At the r²SCAN+rVV10 level, Ba3P2O (space group Pbam) shows a unit cell volume of 637.7 Å³ and a number of formula units Z of 4.
According to MACE-MPA-0 (machine-learned potential), HfSH2 (space group Pmn21) has a unit cell volume (8 atoms) of 87.69 Å³.
According to rev-vdW-DF2, Mg3GeO4 (space group Cm) has a unit cell volume of 173.8 Å³ and a number of atoms in the cell of 16.
According to r2SCAN, MgZn2Se2Te (space group Cm) has a unit-cell volume of 310.7 Å³ and a number of atoms in the cell of 12.
According to r²SCAN+U, LiTlF4 (space group I41/a) has a unit-cell volume (24 atoms) of 282.2 Å³.
At the rev-vdW-DF2 level, Hf3Sn3S2Se10 (space group Cm) shows a unit-cell volume (36 atoms) of 913.0 Å³.
At the PET-OMat-S (machine-learned potential) level, Sc2O3 (space group P-3m1) shows a unit cell volume (Z = 1) of 56.36 Å³ and a volume per atom of 11.27 Å³.
At the optB88-vdW level, ZrPtS4 (space group C2/m) shows a unit cell volume (Z = 2) of 251.9 Å³.
According to PET-OMat-S+D3(BJ) (machine-learned potential), Ge2TeS3 (space group C2) has a unit-cell volume of 309.0 Å³ and a number of atoms in the cell of 12.
According to Stillinger-Weber (force field), HgZnTe2 (space group P-4m2) has a volume of the unit cell of 123.7 Å³, a number of formula units Z of 1 and a volume per atom of 30.92 Å³.
According to r2SCAN, ReB2 (space group P63/mmc) has a unit cell volume (12 atoms) of 106.6 Å³.
According to r2SCAN, LiPt2Cu (space group P63/mmc) has a cell volume V of 109.3 Å³ and a number of formula units Z of 2.
At the r²SCAN+rVV10 level, defect chalcopyrite ZnGa2Se4 shows a unit cell volume of 332.1 Å³, a number of formula units Z of 2 and a volume per atom of 23.72 Å³.
At the r²SCAN+SOC level, Pt2AgCu5 (space group I4/mmm) shows a conventional cell volume of 211.2 Å³ and a number of formula units Z of 2.
At the PBEsol+D3(BJ) level, LiOH (space group Ama2) shows a cell volume (12 atoms) of 87.69 Å³ and a volume per atom of 7.308 Å³.
According to PBEsol, Pd7Cu (space group Fm-3m) has a unit cell volume (Z = 4) of 454.5 Å³ and a volume per atom of 14.20 Å³.